Formula	Space group	Theory	Result
Mg₂VO₃(PO₄)	Cm	r2SCAN	elastic stiffness constant C44 82.3 GPa; elastic stiffness constant C55 57.3 GPa; elastic stiffness constant C66 46.4 GPa; elastic stiffness constant C15 18.3 GPa; elastic stiffness constant C25 12.6 GPa; elastic stiffness constant C35 4.5 GPa
Ca₂GaMoO₆	P2₁/c	r2SCAN+U	elastic stiffness constant C11 276 GPa; elastic stiffness constant C12 131 GPa; elastic stiffness constant C13 118 GPa; elastic stiffness constant C22 286 GPa; elastic stiffness constant C23 129 GPa; elastic stiffness constant C33 301 GPa
Ba₄N₁₂Te	R3̄	r2SCAN	elastic stiffness constant C15 -2.3 GPa
ScTe₂	C2/m	r2SCAN+rVV10	elastic stiffness constant C11 141 GPa; elastic stiffness constant C12 37.3 GPa; elastic stiffness constant C13 28.7 GPa; elastic stiffness constant C22 93.2 GPa; elastic stiffness constant C23 40.8 GPa; elastic stiffness constant C33 114 GPa
SrCaPb	Pnma	r2SCAN	elastic stiffness constant C44 24.2 GPa; elastic stiffness constant C55 18.9 GPa; elastic stiffness constant C66 26.1 GPa
Y₄PdAl₃	P4/mmm	r2SCAN	elastic stiffness constant C11 102 GPa; elastic stiffness constant C12 58.4 GPa; elastic stiffness constant C13 59.7 GPa; elastic stiffness constant C33 89.3 GPa; elastic stiffness constant C44 49.5 GPa; elastic stiffness constant C66 61.0 GPa
Ca₃MoN₄	Pmn2₁	r2SCAN	elastic stiffness constant C44 58.6 GPa; elastic stiffness constant C55 62.3 GPa; elastic stiffness constant C66 12.9 GPa
ZrNiZnIn	F4̄3m	r2SCAN	elastic stiffness constant C11 167 GPa; elastic stiffness constant C12 110 GPa; elastic stiffness constant C44 68.4 GPa
V₃₂N₃	P2/m	r2SCAN	elastic stiffness constant C11 287 GPa; elastic stiffness constant C12 154 GPa; elastic stiffness constant C13 180 GPa; elastic stiffness constant C22 329 GPa; elastic stiffness constant C23 147 GPa; elastic stiffness constant C33 295 GPa
TbRuGe	Pnma	r2SCAN	elastic stiffness constant C11 202 GPa; elastic stiffness constant C12 86.9 GPa; elastic stiffness constant C13 90.9 GPa; elastic stiffness constant C22 203 GPa; elastic stiffness constant C23 124 GPa; elastic stiffness constant C33 181 GPa
C₁₀H₁₄CuN₄O₁₂	P1̄	r2SCAN+rVV10	elastic stiffness constant C45 4.5 GPa; elastic stiffness constant C46 1.3 GPa; elastic stiffness constant C56 4.4 GPa
Tb₃Ir₂Ge₃	Cmcm	r2SCAN	elastic stiffness constant C11 212 GPa; elastic stiffness constant C12 77.1 GPa; elastic stiffness constant C13 90.1 GPa; elastic stiffness constant C22 183 GPa; elastic stiffness constant C23 70.3 GPa; elastic stiffness constant C33 179 GPa
Sr₂ScInS₅	Cmc2₁	r2SCAN	elastic stiffness constant C44 29.2 GPa; elastic stiffness constant C55 29.7 GPa; elastic stiffness constant C66 30.8 GPa
Ag₂Au₇In₂	Immm	r2SCAN	elastic stiffness constant C44 26.3 GPa; elastic stiffness constant C55 28.9 GPa; elastic stiffness constant C66 41.2 GPa
CdBeSe2	Cm	r2SCAN	elastic stiffness constant C11 112 GPa; elastic stiffness constant C12 30.4 GPa; elastic stiffness constant C13 45.9 GPa; elastic stiffness constant C22 98.8 GPa; elastic stiffness constant C23 46.5 GPa; elastic stiffness constant C33 112 GPa
Y₂CoIn₈	P4/mmm	r2SCAN	elastic stiffness constant C11 118 GPa; elastic stiffness constant C12 38.6 GPa; elastic stiffness constant C13 39.4 GPa; elastic stiffness constant C33 117 GPa; elastic stiffness constant C44 30.5 GPa; elastic stiffness constant C66 39.6 GPa